Simulation summary

potassium barium phosphate (Pnma), 300 K | r2SCAN | frequency below which heat is carried in 100 nm grains (50%) 52 cm-1 | frequency below which heat is carried in 100 nm grains (90%) 194 cm-1
cesium tetrafluoroaluminate (P-62m), 300 K | r2SCAN | frequency below which heat is carried in 100 nm grains (50%) 177 cm-1 | frequency below which heat is carried in 100 nm grains (90%) 416 cm-1
IrInSc2O8 (Cmmm), 600 K | r2SCAN | frequency below which heat is carried in 100 nm grains (50%) 84 cm-1 | frequency below which heat is carried in 100 nm grains (90%) 248 cm-1
Mg14ZnNiO16 (P4/mmm), at 300 K | r2SCAN+U | frequency below which heat is carried in 100 nm grains (50%) 213 cm-1 | frequency below which heat is carried in 100 nm grains (90%) 430 cm-1
In2TeS4 (I4/m), at 300 K | r2SCAN+rVV10 | frequency below which heat is carried in 100 nm grains (50%) 49 cm-1 | frequency below which heat is carried in 100 nm grains (90%) 118 cm-1
Pt2CsSe3 (R-3m), 600 K | r2SCAN+rVV10 | frequency below which heat is carried in 100 nm grains (50%) 49 cm-1 | frequency below which heat is carried in 100 nm grains (90%) 145 cm-1
monoclinic beta-molybdic oxide, 300 K | r2SCAN | frequency below which heat is carried in 100 nm grains (50%) 111 cm-1 | frequency below which heat is carried in 100 nm grains (90%) 604 cm-1
AlFeLa2O6 (R-3), 300 K | r2SCAN+U | frequency below which heat is carried in 100 nm grains (50%) 118 cm-1 | frequency below which heat is carried in 100 nm grains (90%) 440 cm-1
Ba2SrS3 (P-3m1), at 300 K | r2SCAN+rVV10 | frequency below which heat is carried in 100 nm grains (50%) 63 cm-1 | frequency below which heat is carried in 100 nm grains (90%) 132 cm-1
vanadium dioxide (I4/m), 600 K | r2SCAN+U | frequency below which heat is carried in 100 nm grains (50%) 101 cm-1 | frequency below which heat is carried in 100 nm grains (90%) 284 cm-1
Am4OBr6 (P63mc), at 300 K | r2SCAN+rVV10 | frequency below which heat is carried in 100 nm grains (50%) 21 cm-1 | frequency below which heat is carried in 100 nm grains (90%) 72 cm-1
WCa2N3 (P-1), 600 K | r2SCAN | frequency below which heat is carried in 100 nm grains (50%) 65 cm-1 | frequency below which heat is carried in 100 nm grains (90%) 311 cm-1
Li4Be3P3O12Br sodalite, 300 K | r2SCAN | frequency below which heat is carried in 100 nm grains (50%) 119 cm-1 | frequency below which heat is carried in 100 nm grains (90%) 262 cm-1
GaInNiF6 (P312), 300 K | r2SCAN+U | frequency below which heat is carried in 100 nm grains (50%) 112 cm-1 | frequency below which heat is carried in 100 nm grains (90%) 232 cm-1
strontium fluoride (P-62m), 300 K | r2SCAN | frequency below which heat is carried in 100 nm grains (50%) 73 cm-1 | frequency below which heat is carried in 100 nm grains (90%) 274 cm-1
magnesium cyanamide (I-42d), 300 K | r2SCAN | frequency below which heat is carried in 100 nm grains (50%) 89 cm-1
WCoO3F2 (Cmcm), 300 K | r2SCAN+U | frequency below which heat is carried in 100 nm grains (50%) 83 cm-1 | frequency below which heat is carried in 100 nm grains (90%) 739 cm-1
zinc metaarsenite (P42/mbc), 300 K | r2SCAN | frequency below which heat is carried in 100 nm grains (50%) 61 cm-1 | frequency below which heat is carried in 100 nm grains (90%) 396 cm-1
Pd3Nb2Se8 (Pbam), 600 K | r2SCAN | frequency below which heat is carried in 100 nm grains (50%) 51 cm-1 | frequency below which heat is carried in 100 nm grains (90%) 109 cm-1
TaLaSr2N4 (Pmn21), 600 K | r2SCAN | frequency below which heat is carried in 100 nm grains (50%) 59 cm-1 | frequency below which heat is carried in 100 nm grains (90%) 142 cm-1
gallium tantalate (C2/m), 600 K | r2SCAN | frequency below which heat is carried in 100 nm grains (50%) 75 cm-1 | frequency below which heat is carried in 100 nm grains (90%) 358 cm-1
Sm3NaGeS7 (P63), 300 K | r2SCAN | frequency below which heat is carried in 100 nm grains (50%) 45 cm-1 | frequency below which heat is carried in 100 nm grains (90%) 126 cm-1
Al2ZnSeS3 (P1), 300 K | r2SCAN | frequency below which heat is carried in 100 nm grains (50%) 63 cm-1 | frequency below which heat is carried in 100 nm grains (90%) 125 cm-1
boron nitride (P-6m2), 300 K | r2SCAN+rVV10 | frequency below which heat is carried in 100 nm grains (50%) 375 cm-1 | frequency below which heat is carried in 100 nm grains (90%) 756 cm-1
Pt4Zr3Sb4 (I-42m), 600 K | r2SCAN | frequency below which heat is carried in 100 nm grains (50%) 54 cm-1 | frequency below which heat is carried in 100 nm grains (90%) 117 cm-1
Al5As3Se3 (Pmm2), at 300 K | r2SCAN | frequency below which heat is carried in 100 nm grains (50%) 83 cm-1 | frequency below which heat is carried in 100 nm grains (90%) 144 cm-1
ScAgBaSe3 (P21/m), 300 K | r2SCAN+rVV10 | frequency below which heat is carried in 100 nm grains (50%) 37 cm-1 | frequency below which heat is carried in 100 nm grains (90%) 159 cm-1
RhSmSr3O6 (R-3c), 600 K | r2SCAN | frequency below which heat is carried in 100 nm grains (50%) 76 cm-1 | frequency below which heat is carried in 100 nm grains (90%) 205 cm-1
Nb2SrO4 (Pbcm), 300 K | r2SCAN | frequency below which heat is carried in 100 nm grains (50%) 172 cm-1 | frequency below which heat is carried in 100 nm grains (90%) 303 cm-1
2H delafossite cuprous chromite, 600 K | r2SCAN+U | frequency below which heat is carried in 100 nm grains (50%) 162 cm-1 | frequency below which heat is carried in 100 nm grains (90%) 304 cm-1
nickel orthotellurate (R3), 300 K | r2SCAN+U | frequency below which heat is carried in 100 nm grains (50%) 102 cm-1 | frequency below which heat is carried in 100 nm grains (90%) 189 cm-1
IrGeP (Pmn21), 300 K | r2SCAN | frequency below which heat is carried in 100 nm grains (50%) 106 cm-1 | frequency below which heat is carried in 100 nm grains (90%) 175 cm-1